Simulation summary

Crystal, Symmetry, Theory, Result
vanadium aluminium carbide MAX phase, "P6₃/mmc, #194", SCAN, unit cell volume 93.92 Å³; number of atoms in the cell 8
ZrTaCSi, "R3m, #160", r2SCAN meta-GGA, "unit cell volume (hexagonal axes, Z = 3) 180.2 Å³"
TlHClF, "Ima2, #46", optB86b-vdW, unit cell volume (Z = 4) 331.4 Å³
CsSrCl₃ (cesium strontium chloride), "Cmcm, #63", PBE+D3(BJ), unit cell volume 684.0 Å³; number of atoms in the cell 20